Computed values

| crystal | space group | theory | real part ε_1 of the complex permittivity for 633 nm light | ε_2 at 633 nm |
|---|---|---|---|---|
| Mg₂TaPd₉ | P4/mmm | DFT-r2SCAN | -1.5 | 39 |
| Ca₄AuInN₂ | Amm2 | DFT-r2SCAN | 3.3 | 8.9 |
| InGa₂ | I4/mmm | DFT-r2SCAN | -52 | 19 |
| Sr2MgAg3Ge4 | P-4m2 | DFT-r2SCAN | -4.1 | 5.2 |
| Pd₂RhTe₂ | Ibam | DFT-r2SCAN | -0.22 | 23 |
| SbSe | C2/m | r2SCAN+rVV10 | 13 | 12 |
| Sr₃Al₂Si₂ | Immm | DFT-r2SCAN | 11 | 12 |
| YAgAl₂ | Cmcm | DFT-r2SCAN | 1.8 | 27 |
| Y₃Ir₂Au | P4/mmm | DFT-r2SCAN | -6.7 | 9.8 |
| YMg₂ZnSn₂ | Pmc2₁ | DFT-r2SCAN | 6.1 | 27 |
| Hf₃Ru₃Ge₂Si | P6̄2m | DFT-r2SCAN | 14 | 22 |
| Ba4Pd3Ge | Pmm2 | DFT-r2SCAN | 5.6 | 12 |
| Ni₂PtAu | Pmmm | DFT-r2SCAN | -13 | 20 |
| TaAl10 | Fd-3m | DFT-r2SCAN | -7.6 | 33 |
| RbYCuSe₃ | P2₁/m | r2SCAN+rVV10 | 4.1 | 1.7 |
| La₆SiSe₃S₂ | C2/m | r2SCAN+rVV10 | 0.97 | 4.7 |
| CuInGa₂ | Cmcm | DFT-r2SCAN | -38 | 24 |
| VWMn₄ | F4̄3m | DFT-r2SCAN | 6.1 | 33 |
| V₃W₃B₄ | Amm2 | DFT-r2SCAN | 2.2 | 28 |
| BiRh₃O₆ | Cmmm | DFT-r2SCAN | 7.1 | 6.0 |
| Hf₄C₂Te | R3̄m | DFT-r2SCAN | -2.2 | 11 |
| CrRhAl₅ | P4/mmm | DFT-r2SCAN | 2.1 | 20 |
| Ca3In2 | C2/c | DFT-r2SCAN | -8.0 | 12 |
| LaPt₂Ga₂ | P4/nmm | DFT-r2SCAN | -6.0 | 13 |
| Ti₂Pt₂Cu | P4/mbm | DFT-r2SCAN | 0.35 | 22 |
| Y₂Pd₃AuGe₄ | P4̄m2 | DFT-r2SCAN | -5.2 | 13 |
| Y₅SbTe₅ | C2/m | r2SCAN+rVV10 | 6.8 | 2.8 |
| Mg₅AuZn₂ | I4/mcm | DFT-r2SCAN | -29 | 13 |
| V₄MoRu | P4/mmm | DFT-r2SCAN | 3.5 | 34 |
| Mo₂Al₈Si | C2/m | DFT-r2SCAN | 15 | 21 |
| BaAu₆Sn₂ | P4/mmm | DFT-r2SCAN | -2.1 | 29 |
| LaMg₆Cu₆ | Immm | DFT-r2SCAN | -13 | 11 |